Q: What does DFT (r2SCAN) give for La2IrPd [P21/m, no. 11] (remark: metallic, and in good metals electrons carry most of the heat)?
A: The bulk over shear modulus is 3.61, the longitudinal sound speed is 3.36 km/s, the transverse sound speed is 1.51 km/s, the mean sound speed is 1.70 km/s, the Debye temperature is 174 K and the minimum lattice thermal conductivity is 0.42 W/(m K).

Task: estimate the DFT (r2SCAN) result for SrAuGa2Ge [Imm2, no. 44].
Answer: interband ε2 (3 eV) 15 and interband ε2 (5 eV) 5.8

Task: estimate the DFT (r2SCAN) result for YZrRh2 [P4/mmm, no. 123].
Answer: interband ε2 (3 eV) 11 and interband ε2 (5 eV) 11

Q: What does r2SCAN with HSE06 band edges give for a N monovacancy (V_N) in Li5La5Si4N12 [P-4b2, no. 117] (Wyckoff position 8i (0.03, 0.33, 0.81), at the chemical potential limit that most favours the defect)?
A: The formation energy with Fermi level at valence band top (charge +3) is -3.58 eV, the formation energy with Fermi level at valence band top (charge +2) is -2.61 eV, the formation energy with Fermi level at valence band top (charge +1) is -1.27 eV, the formation energy with Fermi level at valence band top (charge 0) is 1.75 eV and the formation energy with Fermi level at valence band top (charge -1) is 5.29 eV.